Computed values

compound  space group  theory  remark  ΔHf [eV/atom]
BaZrAs₂  P6₃/mmc, #194  PBEsol  -  -1.1
Sr2Pt4ZnAl3  P-4m2  r²SCAN  -  -1.0
Pt3Ge5  P21  r²SCAN  -  -0.4
K3Tl3CaI8  R-3m  r2SCAN+rVV10  -  -1.3
K₃BAsP  Cc, #9  vdW-DF  -  -0.6
Sr3Ca2As2Te2  R-3m  r2SCAN+rVV10  -  -1.7
BaAu₆Sn₈  R3̄, #148  r²SCAN  -  -0.2
SnTe3  Cmcm  LDA  doubtful: it relaxed to a cell whose proportions differ from the given one's by over 8%  -0.1